Calculated properties

Q: What does GAM give for Zr6SiGe5 (C2)?
A: The conventional cell volume (Z = 2) is 433.6 Å³ and the volume per atom is 18.06 Å³.

Task: estimate the r2SCAN meta-GGA result for Zr3Si3N8 (R3).
Answer: unit cell volume (hexagonal axes) 496.9 Å³ and number of formula units Z 3

Task: estimate the r²SCAN+D3(BJ) result for ordered Al0.25In0.5Ga0.25P0.25Sb0.75 (Pm).
Answer: unit cell volume 234.4 Å³ and number of atoms in the cell 8

Q: What does r²SCAN+U give for AgFePdF6 (P312)?
A: The volume of the conventional unit cell is 129.9 Å³ and the number of formula units Z is 1.